DFT results

formula	symmetry	method	perceptual lightness L*	CIE 1976 a* coordinate	color parameter b*	metric chroma C*ab
PdAgZn4	C2/m	DFT (r2SCAN)	87	1	13	13
ordered Ta0.5Nb0.5B	Amm2	DFT (r2SCAN)	78	0.00	9	9
Zr6TaIn5	Cmmm	DFT (r2SCAN)	77	-1	1	2
Ta2NbRh	P4/mmm	DFT (r2SCAN)	83	0.00	6	6
CrMn2Zn	P4/mmm	DFT (r2SCAN)	73	2	6	6
Nb10Ge6B	P-31m	DFT (r2SCAN)	77	4	4	5
Ag2HfSn	P4/mmm	DFT (r2SCAN)	75	-3	2	4
Ba2CaAlSn2	Ibam	DFT (r2SCAN)	75	-1	0.00	1
ordered SrAu2Ge0.5Si1.5	P-4m2	DFT (r2SCAN)	77	2	7	7
LaMgCuSi2	I-4m2	DFT (r2SCAN)	75	-1	-3	3
LaMg8	I4/mmm	DFT (r2SCAN)	91	-3	4	5
BaPd3In5	Cmcm	DFT (r2SCAN)	79	5	6	8
ScPtP	Pnma	DFT (r2SCAN)	76	-1	1	2
YPtGa5	P4/mmm	DFT (r2SCAN)	81	-2	1	2
La5IrAg2	Pbam	DFT (r2SCAN)	80	0.00	18	18
Ni3SiB	C2/m	DFT (r2SCAN)	77	1	5	5